Computed values

With r2SCAN, we obtain for Hf2 N3 Nb3 O9 Ti1 (10-1) (#4) an E_surf of 1.4 J/m2.

Calculations on Al2 Li3 (10-11) (#166) (outermost layer Li, subsurface Al) with r2SCAN yield an E_surf of 0.9 J/m2.